{"compound": "cubic CsSrIrH6", "space_group": "F-43m", "method": "SevenNet-l3i5 (machine-learned potential)", "cell volume [Å³]": 560.6, "number of formula units Z": 4}
{"compound": "hexagonal LaSiO3F", "space_group": "P-62c", "method": "r2SCAN meta-GGA", "unit cell volume (36 atoms) [Å³]": 473.0, "volume per atom [Å³]": 13.14}
{"compound": "monoclinic ErZrSbO5", "space_group": "C2/m", "method": "r2SCAN+rVV10", "conventional cell volume [Å³]": 425.9, "number of atoms in the cell": 32}
{"compound": "trigonal LiIn2", "space_group": "P-3m1", "method": "PET-OMat-S (machine-learned potential)", "unit-cell volume (Z = 1) [Å³]": 70.47}